DFT results

| Compound | Symmetry | Case | Theory | Remark | Result |
|---|---|---|---|---|---|
| tetragonal FeSnAl | I4mm | - | DFT-PBEsol | - | electronic density of states near the Fermi level (within about 0.2 eV) 0.209 states/eV per atom; average Fermi velocity 5.478 10⁵ m/s; spin polarization near EF 78.92 %; highest spin moment of any atom 1.159 μB |
| monoclinic Hf2CoGe2 | C2/m | - | DFT-r2SCAN | metallic, and in good metals electrons carry most of the heat | longitudinal wave velocity 4.74 km/s; transverse speed of sound 2.54 km/s; average elastic wave velocity vm 2.84 km/s; θD 333 K; minimum lattice thermal conductivity 0.85 W m-1 K-1 |
| orthorhombic LiAg2CuCl4 | Pmn21 | - | DFT-r2SCAN | - | convex hull distance ΔE_hull 39 meV per atom; cohesive energy of the solid 3.00 eV per atom; mass per unit volume 3.88 g/cm³ |
| AgAlSi3O8 | P-1 | - | DFT-r2SCAN | - | ratio of bulk modulus to shear modulus 2.78; longitudinal wave velocity 5.88 km/s; transverse speed of sound 2.90 km/s; average elastic wave velocity vm 3.25 km/s; θD 411 K; minimum lattice thermal conductivity 1.2 W m-1 K-1 |
| a-Ti0.38Al0.31Nb0.31O2 | - | - | r²SCAN with HSE06's shift | a learned potential made the glass | calculated optical band gap (Tauc) 4.171 eV; refractive index n at λ = 633 nm 2.159 |
| orthorhombic Eu3GaO6 | Cmc21 | at 600 K | DFT-r2SCAN | - | κL along a in a single 100 nm grain 2.0 W m-1 K-1; intragrain lattice thermal conductivity along b for a grain size of 100 nm 1.8 W m-1 K-1; phonon thermal conductivity in the c direction inside one 100 nm grain 2.5 W m-1 K-1 |
| Au3Al on amorphous HfO2 | - | - | DFT-r2SCAN | a learned potential made the glass; this method failed a lab check: effective work function on HfO₂ | effective work function 4.10 eV |
| trigonal Li2Ba2AgAsTe2(11-20) slab | P3m1 | - | r²SCAN+rVV10 | - | E_surf 0.63 J m⁻² |
| tetragonal FeNiAl2 | P4/mmm | - | DFT-r2SCAN | - | CIE 1976 lightness 77; redness (a*) 2 |
| hexagonal Mg6IrBi2 | P-62m | - | DFT-r2SCAN | - | electronic DOS at the Fermi energy 0.49 per eV per atom |
| tetragonal Ag4ZrSe4 | I-42m | valence-band holes | r²SCAN + spin-orbit coupling | - | S (300 K, doping 1e+18 cm⁻³) 594 uV/K; S (300 K, doping 1e+19 cm⁻³) 397 uV/K; S (300 K, doping 1e+20 cm⁻³) 216 uV/K; S (300 K, doping 1e+21 cm⁻³) 85 uV/K |
| hexagonal ZnMn3N2 | P63/mmc | - | DFT-r2SCAN | - | N quadrupolar coupling constant CQ (absolute value) 0.209 MHz; highest NQR transition frequency for N 0.165 MHz |